Simulation summary

rhombohedral Sr3VPO8 (R3m) (at 10 gigapascals) was studied in DFT (PBEsol) (remark: without LO-TO splitting), where its top zone-centre optical mode equals 1043 cm⁻¹.

orthorhombic Sc4InSe6 (Cmcm) was studied in DFT (r2SCAN), where its EFG tensor eigenvalue Vzz for In equals 9.64 ×10²¹ V/m², its ηQ(In) equals 0.19, its In quadrupolar coupling constant CQ (absolute value) equals 180 MHz and its highest ν_NQR(In) equals 29.9 MHz.

tetragonal CuGaSnSe4 (I-4) (temperature: 300) was studied in DFT (PBEsol), where its maximum directional κ_lat at room temperature from the phonon BTE with PBEsol force constants equals 4.42 W/(m K), its directionally averaged isotopically pure lattice thermal conductivity κ_lat at room temperature from the Boltzmann transport equation with the PBEsol functional equals 4.23 W/(m K), its relative contribution of four-phonon processes to the scattering of heat-carrying modes at room temperature, from the Boltzmann transport equation with the PBEsol functional equals 10.1 %, its mean free path at which the normalised cumulative κph reaches 0.5 at room temperature in PBEsol BTE calculations equals 62.8 nm, its κL along a at room temperature (PBEsol, phonon BTE) equals 4.01 W/(m K) and its BTE-calculated LTC parallel to the b axis at room temperature using the PBEsol functional equals 4.01 W/(m K).

monoclinic La2ZnMnO6 (C2/m) was studied in r2SCAN+U, where its EFG tensor eigenvalue Vzz for La equals -9.89 ×10²¹ V/m², its ηQ(La) equals 0.75, its La quadrupolar coupling constant CQ (absolute value) equals 49.3 MHz, its highest ν_NQR(La) equals 9.92 MHz, its EFG tensor eigenvalue Vzz for Zn equals -0.54 ×10²¹ V/m² and its ηQ(Zn) equals 0.69.

K2Eu(CO3)2 (R-3m) was studied in DFT (r2SCAN), where its hull distance equals 10 meV per atom, its E_coh equals 5.41 eV atom⁻¹ and its crystallographic density Dx equals 3.57 g/cm^3.

Within DFT (r2SCAN), ZnAl2Se2S2 (C2) (remark: signs depend on the cell's orientation) is found to have an ionic Pockels coefficient r43 of 0.29 pm/V, an ionic Pockels coefficient r32 of 0.13 pm/V, an ionic Pockels coefficient r61 of -0.23 pm/V, an ionic Pockels coefficient r12 of -0.21 pm/V, an ionic Pockels coefficient r22 of 0.02 pm/V and an ionic Pockels coefficient r41 of -0.08 pm/V.

LiFeGe2O6 (C2/c) was studied in r2SCAN+U, where its me* at 4° from a equals 14 m0 and its me* along b equals 19 m0.

Within r2SCAN+U+rVV10, rhombohedral Co2(SeO3)(TeO3) (R-3) is found to have a cell volume per atom of 13.8 Å3/atom.

cubic double perovskite Ba2DyOsO6 was studied in DFT (r2SCAN), where its splitting between the top valence band and the next same-spin band equals 0.33 eV.

Within r2SCAN+rVV10, Sr3Pd2Sb3 (Cmcm) is found to have a real part of the dielectric function at 633 nm of 5.6 and an Im(ε) at 633 nm of 13.

Within r2SCAN+rVV10, tetragonal AuGaI4 (I-4) is found to have a calculated VBM–CBM gap of 2.21 eV.

monoclinic Ag2GeO2F2 (C2/m) was studied in DFT (r2SCAN), where its calculated VBM–CBM gap equals 1.01 eV.

Within r2SCAN+rVV10, P-3m1 Ta2C(01-11) on P-4m2 CdZnTe2(100) [zincblende (110)] is found to have a shortest interatomic distance across the interface of 2.55 Å and a dipole-induced potential shift at the interface of 0.42 eV.

LiPbP (R-3m) was studied in r2SCAN+rVV10 shifted to the HSE06 gap, where its calculated absorption onset relative to the band gap equals 0.56 eV, its optical absorption edge at 10 μm⁻¹ (direct transitions only) equals 1.69 eV, its α_dir(589 nm) equals 14 per μm and its ideal solar cell efficiency for a 0.5 μm thick absorber with direct absorption only equals 7.9 %.

Y3Ga2Sn2 (Immm) was studied in DFT (r2SCAN), where its CIELAB lightness equals 76, its CIELAB red-green coordinate a* equals -1, its CIELAB b* equals 3 and its C*ab equals 4.

Within DFT (LDA), BaTa2As2O11 (R-3m) (remark: doubtful: it includes the strain energy of another functional's geometry) is found to have a ΔHf of -2.55 eV atom⁻¹.